According to TASK, Ba2SrSO6 (Fm-3m) (remark: doubtful) has a hole conductivity effective mass (directional harmonic mean) of 2.691 m_e.
At the LDA level, HfS2 (P-3m1) (on the lattice of HfSe2) shows a hole conductivity effective mass (directional harmonic mean) of 0.914 m_e.
According to TASK, tetragonal AlLiSe2 (I-42d, #122) has a hole conductivity effective mass (directional harmonic mean) of 0.685 m_e.
At the GGA-PBEsol level, tetragonal ordered Ba0.25Sr0.75ClI (I4mm, #107) (remark: doubtful) shows a hole conductivity effective mass (directional harmonic mean) of 0.614 m_e.